Q: What does r2SCAN give for Ag4 Cu1 Mg5 in P4/mmm, tetragonal?
A: The absorption cross section per unit volume of a small sphere in water from 400 to 700 nm is 11 μm²/μm³ and the absorption cross section per unit volume of a small sphere in water from 700 to 1350 nm is 3.1 μm²/μm³.

Q: What does r²SCAN+rVV10 give for Mo1 Nb2 S8 Ti1 in Imm2, orthorhombic?
A: The computed band-gap energy is 0.00 eV.

Q: What does phonons at Γ and the response to a field (r²SCAN+U) give for Hg2WO4 in C2/c (temperature: 600, bands: hse06, carriers: holes, doping: 19)?
A: The total (electronic + ionic) dielectric constant passed to AMSET is 16.0 and the effective polar optical phonon energy is 32 meV.

Task: estimate the r2SCAN result for Cu2 Mn2 Sb4 Sr3 in P-3m1, trigonal.
Answer: paramagnetic Curie temperature θp -1170 K

Q: What does PBEsol give for Mo3Si4 in I4/mmm?
A: The net spin moment is 0.00 Bohr magnetons per atom.

Task: estimate the r2SCAN result for Ga2 In1 Pt9 in P4/mmm, tetragonal.
Answer: average Bader volume of Pt 16.8 Å³, average Bader volume of In 12.7 Å³ and average Bader volume of Ga 10.3 Å³

Q: What does r²SCAN with HSE06 band edges give for the point defect Cl_O in Ba2 F4 O3 W1 in Cc, monoclinic (4a position with (x, y, z) = (0.06, 0.41, 0.18))?
A: The number of unpaired electrons per defect of charge +1 is 0.00 and the number of unpaired electrons per defect of charge 0 is 1.

Q: What does r²SCAN+U and HSE06 give for Ba1 Cr2 Ni1 O8 in R-3, rhombohedral?
A: The εs is 8.7.